Ta2ReS6 (Cm) / HSE06+D3(BJ) / volume of the unit cell (Z = 2) 311.0 Å³
Al2Co4RuSi3 (Amm2) / PBEsol / volume of the unit cell 222.6 Å³ / number of atoms in the cell 20
CuNd3SiS7 (P63) / r2SCAN / volume of the unit cell 519.8 Å³ / number of formula units Z 2
Sr2InReO6 (P21/c) / PBEsol / volume of the unit cell 261.1 Å³ / number of atoms in the cell 20
ScAu2AgGa2 (P-3m1) / MACE-MPA-0 (machine-learned potential) / volume of the unit cell 108.6 Å³ / number of formula units Z 1
high-temperature clinoenstatite (magnesium metasilicate) / MACE-MPA-0 (machine-learned potential) / volume of the unit cell 447.3 Å³ / number of formula units Z 8
RuFe3 (P63/mmc) / PBEsol / volume of the unit cell (8 atoms) 85.74 Å³
B2TeS2 (P2/m) / r2SCAN+rVV10 / volume of the unit cell (80 atoms) 1435 Å³